Calculations on N4NpY2 (space group Pbam, #55) with r²SCAN yield an incompressibility of 174 GPa.